Formula	Symmetry	Method	Result
Li3PS4	I-42m	HSE06 hybrid DFT	volume of the unit cell (Z = 2) 312.3 Å³
tetragonal Pb₃BaBr₄F₄	P4mm	r2SCAN meta-GGA	volume of the unit cell (Z = 1) 277.6 Å³
CaPdNiP2	I-4m2	DFT-LDA	volume of the unit cell 147.6 Å³; number of atoms in the cell 10
orthorhombic ZrSe₅ (zirconium selenide)	Cmcm	rev-vdW-DF2	volume of the unit cell 629.0 Å³; number of formula units Z 4
tetragonal ZrHf₄BN₄	I4/m	DFT (PBEsol)	volume of the unit cell (20 atoms) 237.1 Å³; volume per atom 11.86 Å³
monoclinic La₄Sb₃Se	P2/c	r²SCAN+rVV10	volume of the unit cell 530.2 Å³; number of formula units Z 2
tetragonal OsS₂ (osmium sulfide)	P4₂/mnm	DFT (PBEsol)	volume of the unit cell 102.3 Å³; number of atoms in the cell 6
orthorhombic YScGaN₃ (yttrium scandium gallium nitride)	Imm2	PET-OMat-S+D3(BJ) (machine-learned potential)	volume of the unit cell 142.5 Å³; number of atoms in the cell 12; volume per atom 11.87 Å³
hexagonal Zr₄C₂TeSe	P-6m2	HISS	volume of the unit cell 136.0 Å³; number of atoms in the cell 8
trigonal BeCd₃SeTe₃	P3m1	DFT (PBEsol)	volume of the unit cell (8 atoms) 236.9 Å³
B2 IrAl	Pm-3m	r2SCAN meta-GGA	volume of the unit cell 26.96 Å³; number of formula units Z 1
hexagonal Pd-Cu-Au-In compound PdCu₂Au₃In₃	P-62m	r2SCAN meta-GGA	volume of the unit cell (Z = 1) 155.5 Å³